Computed values

compound, symmetry, system, functional, result
Sc3Se2Te2, "C2/m, #12", -, r2SCAN+rVV10, cell volume per atom 25 Å^3/atom
Ag2Ba3Bi4, "C2/m, #12", -, r2SCAN+rVV10, mean Ba Bader volume 29.8 Å3; mean Ag Bader volume 24.4 Å3; mean Bi Bader volume 41.5 Å3
LaZn4Pd, F-43m, -, revTPSS, heat of formation -0.3 eV/atom
15R-carborundum, -, mobile electrons, r2SCAN with spin–orbit coupling, 300 K Seebeck coefficient when doped to 1e+18 carriers per cubic centimeter -467 μV K⁻¹; 300 K Seebeck coefficient when doped to 1e+19 carriers per cubic centimeter -273 μV K⁻¹; 300 K Seebeck coefficient when doped to 1e+20 carriers per cubic centimeter -106 μV K⁻¹; 300 K Seebeck coefficient when doped to 1e+21 carriers per cubic centimeter -25 μV K⁻¹